Crystal	Symmetry	Case	Method	Remark	Result
MgTa2O6	Pbcn	W on Ta's site	HSE06	-	transition level above valence band (+1/0) 3.71 eV; transition level below conduction band (+1/0) 2.05 eV; transition level above valence band (0/-1) 4.93 eV; transition level below conduction band (0/-1) 0.82 eV; transition level above valence band (-1/-2) 5.24 eV; transition level below conduction band (-1/-2) 0.52 eV
C16H12N2O8	P-1, triclinic	O monovacancy (V_O), atomic position 2i: 0.31, 0.17, 0.72	r2SCAN+rVV10 with HSE06 band edges	Its formation energy is below zero at every Fermi level, so either the crystal takes up this defect in bulk, or a competing phase that would limit it isn't listed	zero phonon line (electron capture at charge +1) 2.56 eV; relaxation energy (electron capture at charge +1) 0.60 eV; mean phonon energy (electron capture at charge +1) 122 meV; classical barrier to nonradiative capture (electron capture at charge +1) 1.59 eV; emission peak if radiative (electron capture at charge +1) 1.96 eV; emission width at 300 K (electron capture at charge +1) 0.65 eV